Calculated properties

Ti₆Fe₅Rh in #65 by r²SCAN → main component Vzz of the EFG tensor at Rh -1.03 ×10²¹ V/m², electric field gradient asymmetry η at the rhodium nucleus 0.65
BaHg3Sb in I4mm by r2SCAN+rVV10 → plasma energy 3.52 eV, √⟨v_F²⟩ 8.99 ×10⁵ m/s, resistivity–mean free path product (ρλ) 36.5 ×10⁻¹⁶ Ω m², lowest plasma frequency ωp 2.75 eV, ωp,max 3.84 eV, electrical resistivity times electron mean free path (ρ·λ) for transport along the best axis 30.6 ×10⁻¹⁶ Ω m²
Nb₂NiSe₂S₄ in #12 by r2SCAN+rVV10 → avg. on-site spring constant k of Ni 202 N/m, avg. on-site spring constant k of Nb 270 N/m, avg. on-site spring constant k of Se 131 N/m, avg. on-site spring constant k of S 164 N/m
Zn₅Ga₁₀Se₁₂S₈ in #82 by r2SCAN+rVV10 → ρ_calc 4.74 g/cm3, energy relative to competing phases 13 meV per atom, cohesive energy of the solid 3.54 eV/atom
Mn₅Fe₂Ni₃ in #123 by PET-OMat-S (machine-learned potential) → average volume per atom 12 Å³ per atom
BaMnP₂S₈ in #147, at 300 kelvin by r²SCAN → median mean free path Λ of thermal energy carriers 9.8 nm, median group velocity of heat-carrying phonons 2.2 km s⁻¹, median phonon scattering time for heat-carrying modes 4.4 ps
Hf₂ZrNi₄Ge₂Si₂ in #71 by PET-OMat-S (machine-learned potential) → average volume per atom 15 Å³ per atom
CsTbP4O12 in P21 by r²SCAN → elastic tensor component C44 37.1 GPa, elastic tensor component C55 30.1 GPa, elastic tensor component C66 34.2 GPa, elastic tensor component C15 2.4 GPa, elastic tensor component C25 11.8 GPa, elastic tensor component C35 -2.8 GPa